hybrid DFT (HSE06) gives Na<sub>2</sub>PbF<sub>6</sub> (space group P-31m) a computed smallest direct band-gap energy E<sub>g</sub>,dir of 5.68 eV.